Computed values

ScVSi2 (Pmma)
functional: PBE
unit cell volume (8 atoms): 122.2 Å³

YGaO₃ (P3m1, trigonal)
functional: RPBE
remark: doubtful: it relaxed to a cell whose proportions differ from the given one's by over 8%
unit cell volume (Z = 1): 75.64 Å³
volume per atom: 15.13 Å³